Formula & Space group & Functional & Single-crystal elastic constant C11 [GPa] & Single-crystal elastic constant C12 [GPa] & Single-crystal elastic constant C13 [GPa] & Single-crystal elastic constant C33 [GPa] & Single-crystal elastic constant C44 [GPa] & Highest phonon frequency at q = 0 for the cell used in the calculation [cm⁻¹] \\
\hline
MnNiCd$_{6}$ intermetallic & P4/mmm & PET-OMat-S (machine-learned potential) & 137.0 & 50.12 & 83.33 & 102.8 & 43.54 & 175.1 \\